{"formula": "PbAg2SiTe4", "sg": "I-42m", "case": "in the Ag2CdSiTe4 lattice", "xc": "DFT (PBEsol)", "lowest zone-center optical phonon frequency (negative if imaginary) [1/cm]": -34.87}
{"formula": "Ti4BaO9", "sg": "Pmmn", "case": "V_Ba, under the most favorable growth conditions for the defect", "xc": "r²SCAN with HSE06 band edges", "defect formation energy at the valence band maximum (q = +4) [eV]": -0.28, "defect formation energy at the valence band maximum (q = +3) [eV]": -0.17, "defect formation energy at the valence band maximum (q = +2) [eV]": 0.62, "defect formation energy at the valence band maximum (q = +1) [eV]": 1.78, "defect formation energy at the valence band maximum (q = -1) [eV]": 4.42, "defect formation energy at the valence band maximum (q = -2) [eV]": 5.33}
{"formula": "SnSe2/HfNBr vdW heterojunction", "xc": "r²SCAN+rVV10 with HSE06 band edges", "remark": "this method failed a lab check: barrier for holes", "hole barrier from HfNBr into SnSe2 [eV]": -0.484}
{"formula": "NiFeHf6", "sg": "C2/m", "case": "V_Hf^{0} (12-fold site), pure-element reservoirs, 32-atom supercell", "xc": "DFT (PBEsol)", "formation enthalpy [eV]": 2.7}
{"formula": "Be2YbH6", "sg": "P-1", "xc": "r2SCAN meta-GGA", "average QTAIM charge of Yb [e]": 1.59, "average QTAIM charge of Be [e]": 1.63, "average QTAIM charge of H [e]": -0.81}
{"formula": "Os16CsSi14Sb2", "sg": "Pmn21", "xc": "r2SCAN meta-GGA", "total magnetic moment per atom [μB/atom]": 0.0}
{"formula": "AlIn7P8", "sg": "F-43m", "xc": "r²SCAN+rVV10", "pressure coefficient of the band gap dE_g/dP [meV/GPa]": 82.2, "theoretical volume deformation potential of the band gap a_V [eV]": -6.01, "K [GPa]": 73.1}
{"formula": "ZnCs2Br4", "sg": "Pnma", "case": "(210) slab", "xc": "r²SCAN+rVV10", "γ_surf [J/m2]": 0.2}
{"formula": "monoclinic HfO2", "sg": "P21/c", "case": "Ca on Hf's site next to interstitial Li", "xc": "PBE0", "remark": "the host may rearrange around Ca_Hf–Li_i(+1)", "(+/−) charge transition level above the VBM [eV]": 1.29}
{"formula": "Nb2AuSn", "sg": "I4/mmm", "xc": "r2SCAN meta-GGA", "bulk modulus [GPa]": 172}
{"formula": "Ni7Pd", "sg": "Fm-3m", "xc": "PBEsol+DMFT", "largest long-lived d-shell local moment in the paramagnetic state [μB]": 0.418, "largest instantaneous d-electron local moment [μB]": 1.047}
{"formula": "Mo13Ta3", "sg": "Amm2", "xc": "r2SCAN meta-GGA", "density of states at the Fermi level [per eV per atom]": 0.51}